1. N2 O1 U3 (space group #12): DFT-r2SCAN conventional cell volume 176.0 Å³, number of atoms in the cell 12, volume per atom 14.67 Å³
2. Fe5 Sb4 (space group #87): DFT-r2SCAN conventional cell volume 339.5 Å³, number of formula units Z 2
3. Cl1 O3 Rb1 (space group #160): WC conventional cell volume (hexagonal axes, 15 atoms) 252.1 Å³, volume per atom 16.80 Å³
4. Cu1 Si1 Sr1 (space group #109): MS0 conventional cell volume (Z = 4) 267.2 Å³
5. Cl8 Ga2 Pb1 Zr1 (space group #10): r2SCAN+rVV10 conventional cell volume 354.7 Å³, number of formula units Z 1
6. Fe2 Mn5 S8 (space group #6): DFT-r2SCAN conventional cell volume 322.8 Å³, number of atoms in the cell 15
7. Ag1 Au1 F4 (space group #140): SevenNet-l3i5 (machine-learned potential) conventional cell volume 378.4 Å³, number of formula units Z 4
8. Br6 Cl2 Nb1 Si1 (space group #12): r2SCAN+rVV10 conventional cell volume (40 atoms) 1350 Å³, volume per atom 33.74 Å³
9. La1 Mn1 Si3 (space group #42): DFT (LDA) conventional cell volume (20 atoms) 336.9 Å³, volume per atom 16.84 Å³
10. Cu1 Ru1 Se4 (space group #14): DFT-r2SCAN conventional cell volume (12 atoms) 222.5 Å³
11. Ba1 Mg2 Sb2 (space group #164): DFT-PBEsol conventional cell volume (Z = 1) 158.2 Å³, volume per atom 31.64 Å³
12. Ga2 Hg1 V2 Zn3 (space group #69): PET-OMat-S (machine-learned potential) conventional cell volume 491.3 Å³, number of formula units Z 4